Simulation summary

We ran TM on KAuC2 [P4/mmm, #123] and found that its cell volume V (4 atoms) is 90.78 Å³.

We ran LDA on Hf3ZrC [Pm-3m] and found that its unit cell volume (Z = 1) is 90.26 Å³.

When Cd3Ga2O6 [R3m] is calculated with MACE-MPA-0 (machine-learned potential), the conventional cell volume (hexagonal axes) is 455.1 Å³ and the number of formula units Z is 3.

We ran r2SCAN on TlOs2O4(PO4) [C2, #5] and found that its conventional cell volume is 982.8 Å³, its number of formula units Z is 6 and its volume per atom is 13.65 Å³.

We ran PET-OMat-S (machine-learned potential) on ditantalum carbide [Fd-3m, #227] and found that its unit-cell volume is 674.9 Å³ and its number of atoms in the cell is 48.

We ran PBE+U on Ag2CoSiO4 [Pc, #7] and found that its conventional cell volume (Z = 2) is 215.8 Å³.

We ran r2SCAN on orthorhombic bismuth metasilicate [Cmc21, #36] and found that its cell volume V (Z = 4) is 446.7 Å³.

We ran PBEsol on ordered HgSe0.5Te0.5 [P3m1, #156] and found that its unit cell volume (8 atoms) is 253.2 Å³.

We ran PET-MAD-S 1.6+D3(BJ) (machine-learned potential) on half-Heusler YPdSb [F-43m, #216] and found that its volume of the unit cell (12 atoms) is 279.7 Å³.

We ran SevenNet-l3i5 (machine-learned potential) on purple gold (AuAl2) and found that its unit cell volume is 222.9 Å³ and its number of formula units Z is 4.

When Ta2O5 [Pmmn] is calculated with PET-OMat-S (machine-learned potential), the volume of the conventional unit cell (14 atoms) is 198.0 Å³ and the volume per atom is 14.14 Å³.

When zinc-blende ZnS is calculated with SevenNet-0 (machine-learned potential), the cell volume is 162.0 Å³ and the number of atoms in the cell is 8.

When beta-NaFeO2-type magnesium silicon nitride is calculated with r2SCAN, the conventional cell volume is 169.2 Å³ and the number of atoms in the cell is 16.

We ran r2SCAN+D3(BJ)-ATM on TiSiO4 [F-43m] and found that its volume of the conventional unit cell is 489.7 Å³ and its number of atoms in the cell is 24.

When ordered Ge5Sn1.5Si0.5C [Cm, #8] is calculated with GFN1-xTB (tight binding), the cell volume (32 atoms) is 698.3 Å³.

When ZnGeSbAs [I212121, #24] is calculated with PBEsol, the unit cell volume is 403.7 Å³ and the number of formula units Z is 4.